Simulation summary

Q: What does r2SCAN+rVV10 with HSE06 band edges give for Pt(111) in contact with scheelite-type CaWO4(001)?
A: The barrier height Φ_Bn is 1.79 eV.

Task: estimate the r2SCAN with HSE06 band edges result for NiAs on top of O-terminated diamond(111) (remark: this method failed its lab check).
Answer: barrier height Φ_Bn 3.59 eV and barrier height Φ_Bp 1.70 eV

Task: estimate the r2SCAN with HSE06 band edges result for Hf5Ge3 on top of GaN(000-1) (remark: this method failed its lab check).
Answer: barrier height Φ_Bn 0.95 eV and barrier height Φ_Bp 2.20 eV

Task: estimate the r2SCAN with HSE06 band edges result for Pd on top of InGaAs2(110) (remark: this method failed a lab check: a barrier's change between two contacts on one III–V crystal; this method failed a lab check: a barrier's change between two nitrides or other such compounds on Si or Ge).
Answer: barrier height Φ_Bn 0.0690 eV and barrier height Φ_Bp 0.450 eV

Task: estimate the r2SCAN+rVV10 with HSE06 band edges result for CoSi2(110) on top of Ba2TiO4(10-1) (remark: this method failed a lab check: a barrier's change between two metals on one substrate).
Answer: barrier height Φ_Bn 2.09 eV and barrier height Φ_Bp 3.67 eV

Task: estimate the r2SCAN+rVV10 with HSE06 band edges result for δ-NbN(100) on top of Si(100) (remark: this method failed a lab check: a barrier's change between two metals on one substrate).
Answer: barrier height Φ_Bn 1.03 eV and barrier height Φ_Bp 0.09 eV

Q: What does r2SCAN+rVV10 with HSE06 band edges give for TiN(100) on top of AlP(110) (remark: this method failed a lab check: a barrier's change between two metals on one substrate)?
A: The barrier height Φ_Bn is 0.712 eV and the barrier height Φ_Bp is 1.55 eV.

Task: estimate the r2SCAN+rVV10 with HSE06 band edges result for Cr(110) on top of As2S3(010) (remark: this method failed a lab check: a barrier's change between two metals on one substrate).
Answer: barrier height Φ_Bn 2.36 eV and barrier height Φ_Bp 0.34 eV